When Y6Ge2PTe3 in C2/m, No. 12 is calculated with r²SCAN+rVV10, the lightness in the CIE L*a*b* color space is 65, the CIELAB a* is 2, the b* coordinate in CIELAB colour space is 2 and the chroma (C*ab) is 3.
When NiSc (110) in Pm-3m, No. 221 (17.7 Å film) is calculated with LDA, the specific surface energy is 1.5 J/m^2.
We ran r2SCAN on Ba4CaNb3O12 in Im-3m and found that its DOS(EF) is 0.24 per eV per atom.
We ran HSE06 on oxygen substituting for phosphorus in CdAsP in I2_12_12_1, No. 24 and found that its (1+/0) level relative to the valence band maximum is 1.13 eV and its (1+/0) level's depth below the conduction band minimum is 0.01 eV.
When ScZrC in C2/m is calculated with r2SCAN, the ratio of absorption cross-section to particle volume for a small sphere suspended in water at wavelengths of 400 to 700 nm is 20 μm²/μm³ and the ratio of absorption cross-section to particle volume for a small sphere suspended in water at wavelengths of 700 to 1350 nm is 7.6 μm²/μm³.
When Fe5YP3 in Pnma, No. 62 is calculated with r2SCAN, the C11 is 193 GPa, the C12 is 117 GPa, the C13 is 47.7 GPa, the C22 is 215 GPa, the C23 is 99.5 GPa and the C33 is 229 GPa.
When Sr2Ge in P63/mmc is calculated with r2SCAN, the (ρλ)_max (worst transport axis) is 375 ×10⁻¹⁶ Ω m².
We ran r2SCAN on Sc2Ru5Si3 in Cmc21 and found that its bare plasma frequency ωpl is 2.17 eV, its rms electron group velocity at EF is 2.05 ×10⁵ m/s, its resistivity–mean free path product (ρλ) is 22.6 ×10⁻¹⁶ Ω m², its minimum plasma frequency is 1.36 eV, its ωp,max is 3.00 eV and its resistivity–mean free path product along the best axis is 11.8 ×10⁻¹⁶ Ω m².
When CaLa2YRu in P4/mmm is calculated with r2SCAN, the magnitude of CQ(La) is 17.4 MHz, the maximum lanthanum nuclear quadrupole resonance (NQR) frequency is 3.51 MHz, the electric field gradient Vzz at Y is -10.4 ×10²¹ V/m², the asymmetry parameter of the electric field gradient at Y is 0.00, the electric field gradient Vzz at Ru is -2.34 ×10²¹ V/m² and the asymmetry parameter of the electric field gradient at Ru is 0.00.
We ran r2SCAN on Cu3CaO4 (111) in Pm-3n, No. 223 (half a layer of Ca termination above Cu3O4) and found that its mean tensile surface stress (τ11 + τ22)/2 is 1.1 N/m.
We ran r2SCAN on epsilon-Ti2N in P42/mnm and found that its Tc using a Morel–Anderson pseudopotential μ* of 0.10 is 0.72 K and its Tc using a Morel–Anderson pseudopotential μ* of 0.16 is 0.00 K.
We ran r²SCAN+rVV10 on amorphous Hf75Sc20Si5 oxynitride with 50% N (remark: a learned potential made the glass; this method failed its lab check; its conductivities tend to be low) and found that its Allen–Feldman (AF) thermal conductivity at T = 300 K is 0.781 W m-1 K-1 and its heat diffusivity at 300 K is 0.321 mm²/s.
When SnBa2S4 in P2_1/c, No. 14 (at 300 K) is calculated with r²SCAN+rVV10, the a-axis lattice thermal conductivity is 0.55 W m-1 K-1, the lattice contribution to the b-axis thermal conductivity is 0.54 W m-1 K-1 and the κL along c is 0.60 W m-1 K-1.
When Mn4Bi3LaO12 in Pm, No. 6 is calculated with r²SCAN+U, the heat of formation is -2.0 eV/atom.
When Ni2Hf2Sc in P4/mbm, No. 127 is calculated with r2SCAN, the imaginary dielectric function ε2 (interband only) at 3 eV is 11 and the imaginary dielectric function ε2 (interband only) at 5 eV is 8.4.
We ran r2SCAN on La3Mg4Si4 in Immm and found that its bare plasma frequency ωpl is 2.44 eV, its rms electron group velocity at EF is 3.23 ×10⁵ m/s, its resistivity–mean free path product (ρλ) is 32.6 ×10⁻¹⁶ Ω m², its minimum plasma frequency is 2.36 eV, its ωp,max is 2.57 eV and its resistivity–mean free path product along the best axis is 31.5 ×10⁻¹⁶ Ω m².
When TlNdS2 in R-3m (carriers: electrons) is calculated with a thermal average over PBEsol's bands (fitted to HSE06's), the electron conductivity effective mass (HSE06) is 1.121 m_e.
We ran r2SCAN on CoMoP2 in P6_3/mmc, No. 194 and found that its temperature coefficient of resistivity at 300 K is 0.39 % per K, its ρ(77 K) is 3.4 μΩ-cm, its lowest 8 nm nanowire resistivity among the three axes at 300 K is 31 μΩ-cm, its current-weighted average electron MFP ⟨ℓ⟩ at 300 K is 5.0 nm, its Drude scattering time τ at 300 K is 9.1 fs and its electronic thermal conductivity from the Wiedemann–Franz law at 300 K is 27 W m-1 K-1.
We ran M06-SX on Al2In2CaSrTe8 in P422, No. 89 and found that its calculated band gap is 1.6 eV.
We ran r2SCAN on Zn6AuPd3 in P2_1/m, No. 11 and found that its V/N is 14 Å³/atom.
We ran r²SCAN+SOC on MnCu2Sb in P4/mmm, No. 123 and found that its MAE per unit volume is 1.23 MJ/m³ and its MCA energy is 0.47 meV per magnetic atom.
We ran r2SCAN on Zn2Na2O3 in P4_32_12, No. 96 and found that its average on-site force constant of Na is 61 N/m, its average on-site force constant of Zn is 181 N/m and its average on-site force constant of O is 162 N/m.
We ran r2SCAN on Sr2FeCuO4 in C2/m (at 3 GPa) and found that its calculated band gap is 0.9 eV.
When phosphorus substituting for oxygen in amorphous WO3 (mean over sites) is calculated with HSE06 (remark: this method missed its lab check; a learned potential made the glass), the Et − EV, vertical transition -1 → 0 is 1.51 eV and the vertical charge transition level below the CBM, charge -1 to 0 is 2.27 eV.